{"compound": "hexagonal AuHfZn", "space_group": "P6₃/mmc", "method": "DFT (r2SCAN)", "density [g/cm³]": 13.64, "cohesive energy [eV/atom]": 4.16, "states at Fermi level [per eV per atom]": 0.39}
{"compound": "cubic ordered Ba₀.₅Sr₀.₅NbO₃", "space_group": "Fm-3m", "method": "DFT (r2SCAN)", "density [g/cm³]": 6.24, "energy above competing phases [meV/atom]": 6, "cohesive energy [eV/atom]": 6.47, "states at Fermi level [per eV per atom]": 0.24}
{"compound": "trigonal Ag₂I₆Pd", "space_group": "P-31m", "method": "r²SCAN+rVV10", "density [g/cm³]": 6.40, "energy above competing phases [meV/atom]": 57, "cohesive energy [eV/atom]": 2.32}
{"compound": "monoclinic CaGa₂O₆Si", "space_group": "P2₁/c", "method": "DFT (r2SCAN)", "density [g/cm³]": 4.51, "energy above competing phases [meV/atom]": 25, "cohesive energy [eV/atom]": 5.62}
{"compound": "cubic Cs₂GeI₆Pb", "space_group": "Fm-3m", "method": "r²SCAN+rVV10", "density [g/cm³]": 4.85, "cohesive energy [eV/atom]": 2.77}
{"compound": "hexagonal AsPdRh", "space_group": "P-62m", "method": "DFT (PBE)", "density [g/cm³]": 10.36, "energy above competing phases [meV/atom]": -28, "cohesive energy [eV/atom]": 4.58, "states at Fermi level [per eV per atom]": 0.26}
{"compound": "tetragonal lanthanum orthoniobate (LaNbO₄)", "space_group": "I4₁/amd", "method": "DFT (PBEsol)", "density [g/cm³]": 5.05, "expt.": "LaNbO4 (monoclinic, C2/c): density = 5.906 g/cm³ (powder, X-ray density, XRD unit cell)"}
{"compound": "orthorhombic PtSc₂Sn", "space_group": "Pnma", "method": "DFT (r2SCAN)", "density [g/cm³]": 7.96, "energy above competing phases [meV/atom]": 16, "cohesive energy [eV/atom]": 5.28, "states at Fermi level [per eV per atom]": 0.15}
{"compound": "orthorhombic lead monosulfide (PbS)", "space_group": "Pnma", "method": "r²SCAN+rVV10", "density [g/cm³]": 7.58, "cohesive energy [eV/atom]": 3.75, "expt.": "PbS (Fm-3m): cohesive energy = 574.2 kJ/mol, or 2.976 eV per atom (298 K); PbS (phase not stated): density = 7500 kg/m³ (cubic)"}
{"compound": "cubic Li₂PtSb", "space_group": "F-43m", "method": "DFT (r2SCAN)", "density [g/cm³]": 8.75, "energy above competing phases [meV/atom]": -20, "cohesive energy [eV/atom]": 3.58, "states at Fermi level [per eV per atom]": 0.30}
{"compound": "rhombohedral Se₃SnZr", "space_group": "R-3", "method": "r²SCAN+rVV10", "density [g/cm³]": 5.41, "energy above competing phases [meV/atom]": 99, "cohesive energy [eV/atom]": 4.55}
{"compound": "hexagonal KPZn", "space_group": "P6₃/mmc", "method": "DFT (r2SCAN)", "density [g/cm³]": 3.10, "energy above competing phases [meV/atom]": -106, "cohesive energy [eV/atom]": 2.50}
{"compound": "rhombohedral ClF₂Rb", "space_group": "R-3m", "method": "DFT (r2SCAN)", "density [g/cm³]": 2.55, "cohesive energy [eV/atom]": 2.76}
{"compound": "Cs2LaCl6", "space_group": "Fm-3m", "method": "r²SCAN+U", "density [g/cm³]": 3.30, "energy above competing phases [meV/atom]": 178, "states at Fermi level [per eV per atom]": 1.36}
{"compound": "SrCaAt4", "space_group": "P2/m", "method": "r²SCAN+rVV10", "density [g/cm³]": 5.75, "energy above competing phases [meV/atom]": 52}
{"compound": "orthorhombic BiIrS₃", "space_group": "Pnma", "method": "r²SCAN+D4", "density [g/cm³]": 8.24, "energy above competing phases [meV/atom]": 12}
{"compound": "cubic InLi", "space_group": "Fd-3m", "method": "DFT (r2SCAN)", "density [g/cm³]": 5.08, "cohesive energy [eV/atom]": 2.35, "states at Fermi level [per eV per atom]": 0.16, "expt.": "density = 5.158 g/cm³ (single crystal, 293 K)"}
{"compound": "monoclinic FeFrO₆Sn₂", "space_group": "P2/c", "method": "r²SCAN+U", "density [g/cm³]": 5.42}
{"compound": "MgTiTeO6", "space_group": "P42nm", "method": "DFT (r2SCAN)", "density [g/cm³]": 5.05, "energy above competing phases [meV/atom]": -18, "cohesive energy [eV/atom]": 5.17}
{"compound": "zincblende zinc monosulfide", "method": "DFT (r2SCAN)", "density [g/cm³]": 4.13, "energy above competing phases [meV/atom]": -600, "cohesive energy [eV/atom]": 3.18, "expt.": "density = 4.09 g/cm³ (sphalerite), cohesive energy = 609 kJ/mol (zinc blende)"}
{"compound": "monoclinic K₂Nb₂O₉W", "space_group": "Cm", "method": "DFT (r2SCAN)", "density [g/cm³]": 5.23, "energy above competing phases [meV/atom]": 31, "cohesive energy [eV/atom]": 6.07}
{"compound": "orthorhombic Al₃FeO₆", "space_group": "Pna2₁", "method": "r²SCAN+U", "density [g/cm³]": 4.15, "energy above competing phases [meV/atom]": 58}
{"compound": "hexagonal Ru₃V", "space_group": "P6₃/mmc", "method": "DFT (r2SCAN)", "density [g/cm³]": 10.94, "cohesive energy [eV/atom]": 6.01, "states at Fermi level [per eV per atom]": 1.26}
{"compound": "rhombohedral sodium cyanate (NaOCN)", "space_group": "R3m", "method": "DFT (r2SCAN)", "density [g/cm³]": 1.94, "cohesive energy [eV/atom]": 5.12, "expt.": "density = 1.937 g/cm³ (F5_1 type)"}
{"compound": "tetragonal CHf₃Pt", "space_group": "P4/mmm", "method": "DFT (r2SCAN)", "density [g/cm³]": 14.71, "cohesive energy [eV/atom]": 7.29, "states at Fermi level [per eV per atom]": 0.56}
{"compound": "cubic Ca₂LiTl", "space_group": "Fm-3m", "method": "DFT (PBE)", "density [g/cm³]": 4.19, "energy above competing phases [meV/atom]": -17, "cohesive energy [eV/atom]": 2.15, "states at Fermi level [per eV per atom]": 0.60}
{"compound": "trigonal Au₂HgSTe", "space_group": "P3₁", "method": "r²SCAN+rVV10", "density [g/cm³]": 9.04, "energy above competing phases [meV/atom]": 71, "cohesive energy [eV/atom]": 2.85}
{"compound": "tetragonal zirconium(IV) silicate (ZrSiO₄)", "space_group": "I4₁/amd", "method": "DFT (r2SCAN)", "density [g/cm³]": 4.63, "energy above competing phases [meV/atom]": -40, "cohesive energy [eV/atom]": 7.04, "expt.": "density = 4.68 g/cm³ (zircon, 298 K, approximate)"}
{"compound": "monoclinic Ir₄NiPdPt₂Si₈", "space_group": "Cm", "method": "DFT (PBEsol)", "density [g/cm³]": 11.37, "mean distance to the nearest neighbour [Å]": 2.389, "lattice constant a [Å]": 10.81, "lattice constant b [Å]": 6.981, "lattice constant c [Å]": 8.071, "β of the conventional cell [°]": 132.0}
{"compound": "Hg7Ga11Ge7P25", "space_group": "P1", "method": "DFT (r2SCAN)", "density [g/cm³]": 5.36, "energy above competing phases [meV/atom]": 19}
{"compound": "monoclinic Ca₃Mg₅O₁₆Si₄", "space_group": "Pm", "method": "DFT (r2SCAN)", "density [g/cm³]": 3.09, "energy above competing phases [meV/atom]": 12, "cohesive energy [eV/atom]": 5.99}
{"compound": "cubic AlCa₃N", "space_group": "Pm-3m", "method": "DFT (r2SCAN)", "density [g/cm³]": 2.28, "energy above competing phases [meV/atom]": 79, "cohesive energy [eV/atom]": 3.52, "states at Fermi level [per eV per atom]": 0.60}